At the r2SCAN level, BaCu₈Zn₄ (I4/mmm, tetragonal) shows a calculated band gap of 0.0 eV. At the HSE06 level, TaVIr2Ge2 (Pm) shows a calculated band gap of 1.2 eV.